DFT (PBEsol) predicts that AgCu (space group Cmmm, orthorhombic) has a volume of the unit cell of 224.9 Å³ and a number of formula units Z of 8.
PET-MAD-S 1.6 (machine-learned potential) gives NaLiZnGeSe4 (space group Pc, monoclinic) a volume of the unit cell (Z = 2) of 409.0 Å³.
HSE06+D3 gives PS3F (space group Pc, monoclinic) a volume of the unit cell of 239.9 Å³ and a number of atoms in the cell of 10.
EAM (force field) gives Al2Cu (space group I4/mmm, tetragonal) a volume of the unit cell of 80.60 Å³ and a number of formula units Z of 2.
vdW-DF3-opt1 predicts that Ti5NbN6 (space group P-3m1, trigonal) has a volume of the unit cell (12 atoms) of 115.0 Å³ and a volume per atom of 9.586 Å³.
r2SCAN meta-GGA gives K2TiRuO6 (space group Fm-3m, cubic) a volume of the unit cell of 466.2 Å³ and a number of atoms in the cell of 40.
MACE-MPA-0 (machine-learned potential) gives erbium niobate (space group I-4m2, tetragonal) a volume of the unit cell (Z = 2) of 180.1 Å³ and a volume per atom of 15.01 Å³.
DFT-LDA predicts that B2 CoAl (space group Pm-3m) has a volume of the unit cell of 21.67 Å³ and a number of formula units Z of 1.
DFT-LDA gives Ti2TaPb (space group P4/mmm) a volume of the unit cell (4 atoms) of 70.64 Å³ and a volume per atom of 17.66 Å³.
SOGGA gives lanthanum fluorosulfide (space group P4/nmm, tetragonal) a volume of the unit cell of 109.3 Å³ and a number of atoms in the cell of 6.
r2SCAN+U+rVV10 gives YBiCoO6 (space group P-1) a volume of the unit cell of 944.6 Å³, a number of formula units Z of 8 and a volume per atom of 13.12 Å³.
HSE06 hybrid DFT predicts that HfZrTa2O9 (space group Pm) has a volume of the unit cell (13 atoms) of 181.6 Å³ and a volume per atom of 13.97 Å³.
DFT (PBEsol) gives HfTi3Nb2N6 (space group P4/mmm, tetragonal) a volume of the unit cell of 121.6 Å³ and a number of formula units Z of 1.
SevenNet-0 (machine-learned potential) predicts that Hf2TiC3 (space group P-3m1, trigonal) has a volume of the unit cell of 70.97 Å³, a number of formula units Z of 1 and a volume per atom of 11.83 Å³.
DFT-LDA gives WAl3 (space group Fmmm, orthorhombic) a volume of the unit cell (16 atoms) of 233.0 Å³.
SevenNet-0 (machine-learned potential) predicts that Cd5OS4 (space group I-4m2, tetragonal) has a volume of the unit cell (Z = 2) of 483.8 Å³.
PET-OMAD-S (machine-learned potential) predicts that BeHgZnTe3 (space group P3m1, trigonal) has a volume of the unit cell of 168.2 Å³ and a number of atoms in the cell of 6.
DFT (PBEsol) gives BST50 (space group Fm-3m, cubic) a volume of the unit cell of 488.6 Å³, a number of atoms in the cell of 40 and a volume per atom of 12.21 Å³.
HSE06 hybrid DFT predicts that LaSc3Se4O4 (space group C2, monoclinic) has a volume of the unit cell of 404.6 Å³ and a number of formula units Z of 2.
r2SCAN meta-GGA gives Sn5S2Se3 (space group C2/m) a volume of the unit cell of 522.5 Å³ and a number of formula units Z of 2.
r2SCAN meta-GGA gives ScCuSn2 (space group Cmcm, orthorhombic) a volume of the unit cell of 343.7 Å³ and a number of atoms in the cell of 16.
r2SCAN+D4 predicts that tetragonal germanium disulfide (space group I-42d, tetragonal) has a volume of the unit cell (Z = 4) of 282.1 Å³.
BEEF-vdW predicts that RbAgBr2 (space group R-3m, rhombohedral) has a volume of the unit cell (hexagonal axes) of 406.5 Å³ and a number of formula units Z of 3.
MACE-MPA-0 (machine-learned potential) predicts that WMo4C5 (space group Amm2, orthorhombic) has a volume of the unit cell of 205.8 Å³, a number of formula units Z of 2 and a volume per atom of 10.29 Å³.